{"compound": "GaNi3As3", "space_group": "No. 2", "method": "r²SCAN+rVV10", "unit-cell volume (14 atoms) [Å³]": 205.4, "volume per atom [Å³]": 14.67}